Calculations on Zn3TeO6 (space group R-3) with HSE06 yield a calculated smallest direct band-gap energy E_g,dir of 3.51 eV, a bandgap calculated with spin–orbit coupling (SOC) of 3.34 eV and a calculated smallest direct gap including spin–orbit coupling (SOC) of 3.51 eV.
With r2SCAN + spin-orbit coupling, we obtain for electrons in CdSnSbAs (space group I2_12_12_1) (remark: The undoped crystal's own electrons and holes change the coefficient by 10 μV/K or more up to 10¹⁸ per cm³ at 300 K, up to 10¹⁹ at 600 K and up to 10¹⁹ at 900 K, and the second set's often at heavier doping and lower temperature too. Those values hang on the gap, and on giving electrons and holes the same relaxation time. r2SCAN usually makes a gap too narrow. HSE06 gives these bands a gap of 0.01 eV) a thermopower S with 1e+18 carriers/cm³ at 600 K of -83 μV/K, a thermopower S with 1e+19 carriers/cm³ at 600 K of -131 μV/K and a thermopower S with 1e+20 carriers/cm³ at 600 K of -95 μV/K.
Calculations on the (10-11) facet of Pd2Te3 (space group R-3c) (d_slab = 11.5 Å) with PET-MAD-S 1.6 (machine-learned potential) yield a surface formation energy of 0.50 J/m2.
Calculations on the (100) facet of WZnAl2 (space group I-4m2) (d_slab = 7.4 Å) with PBEsol yield a density of states within about 0.2 eV of the Fermi energy of 0.492 states/eV per atom.
With r2SCAN+D3(BJ), we obtain for Hf2Sn2Se3S5 (space group Cm) an atomic volume of 24.1 Å3/atom.
Calculations on the (10-11) facet of ScZr2NbFe8 (space group P3m1) with r2SCAN+rVV10 yield a surface formation energy of 2.68 J/m2.
With HSE06, we obtain for the point defect I(O) in non-crystalline O0.625Al0.25Hf0.125 (mean of the individual site values) (remark: this method missed its lab check; a learned potential made the glass; only 2 of 6 sites gave a value) a 0 → -1 charge transition level above the valence band top, atoms fixed in the relaxed structure of charge state 0 of 5.92 eV and an unrelaxed charge transition level, energy below E_CBM, 0 → -1 in the 0 geometry of -0.23 eV.
Calculations on AgCu2O2(SO4)2 (space group C2/m) with r²SCAN yield a bulk modulus under hydrostatic loading of 32.1 GPa.
With r2SCAN+rVV10, we obtain for α-zirconium nitride iodide a magnetic moment of 0.00 μ_B/atom.
Calculations on ScHfPt4Ge2 (space group Amm2) with r²SCAN yield a main component V_zz of the EFG tensor at Sc of 1.94 ×10²¹ V/m², an electric field gradient asymmetry η at the scandium nucleus of 0.55, a magnitude of the Sc quadrupole coupling constant of 10.3 MHz, a highest ν_NQR(Sc) of 2.14 MHz and an electric field gradient asymmetry η at the hafnium nucleus of 0.37.
With r2SCAN+rVV10, we obtain for Tl3CeBi2Se6 (space group C2/m) a magnetic moment of 0.08 μ_B/atom.
With r²SCAN, we obtain for ScPtGaGe (space group C2/m) a closest Ge–Ge contact distance of 2.51 Å, a first-neighbor distance r(Pt–Ga) of 2.57 Å and a first-neighbor distance r(Sc–Pt) of 2.80 Å.
With r²SCAN, we obtain for Mg2Zn4S3Te3 (space group P3m1) (remark: doubtful) a c-axis phonon thermal conductivity κ_ph at T = 300 K of 3.298 W/m-K.
With r²SCAN, we obtain for Mg4NiRh3 (space group R-3m) a DOS at the Fermi level of 0.45 per eV per atom.
With r2SCAN+rVV10, we obtain for AgCuS(110) on top of SrO2(001), coincidence cell 2 a work of separation (WoS) of 0.384 J/m2, a minimum atom–atom distance between film and substrate of 1.97 Å and an interfacial dipole of 1.22 eV.
Calculations on Y4Ru2Zn (space group R-3m) with r²SCAN yield a ρλ figure of merit along the worst transport axis of 18.9 ×10⁻¹⁶ Ω m².